1. monoclinic AgZr₂TeO₈ (No. 12): r²SCAN ΔE_hull 38 meV/atom, cohesive energy E_c 5.47 eV/atom, D_calc 6.04 g/cm3, ΔH_f (incl. SOC) -2.191 eV/atom
2. syngenite K₂Ca(SO₄)₂·H₂O: r²SCAN mean on-site interatomic force constant (IFC) for K 39 N/m, mean on-site interatomic force constant (IFC) for Ca 114 N/m, mean on-site interatomic force constant (IFC) for H 265 N/m, mean on-site interatomic force constant (IFC) for S 1248 N/m, mean on-site interatomic force constant (IFC) for O 377 N/m
3. trigonal YAcPuO₆ (No. 163): r²SCAN CBM effective mass 25.00 m_0
4. orthorhombic Mg₃La₃Cu₂AuZn₃ (No. 44): PET-OMat-S (machine-learned potential) Hill shear modulus 15.64 GPa, isotropic Young's modulus in the Voigt–Reuss–Hill (VRH) scheme 43.07 GPa, ω_max(Γ) of the simulation cell 191.4 1/cm, enthalpy of mixing ΔH_mix from the F4̄3m end members MgLaCuZn and MgLaAuZn 0.271 meV/atom, Poisson's ratio from the Hill-averaged bulk and shear moduli 0.377, longitudinal sound speed in the polycrystalline material 3.510 km s⁻¹
5. cubic VFeRuGa (No. 216): r²SCAN magnetic moment 0.0 μ_B/atom
6. SrAlGaB2O7 (R3), +3% biaxial strain in the (0001) plane: optB88-vdW strain-induced change in total energy 14.70 meV/atom, mean in-plane stress (negative in compression) 5.320 GPa
7. orthorhombic ZnCrRhO₄ (No. 74): r2SCAN+U volume per atom 11 Å3/atom
8. monoclinic Ga₄GeO₈ (001) with a trigonal HfS₂ (0001) overlayer: r2SCAN+rVV10 with HSE06 band edges valence band discontinuity ΔE_v (positive if higher in the film) 2.51 eV, conduction band discontinuity ΔE_c (positive if higher in the film) 0.11 eV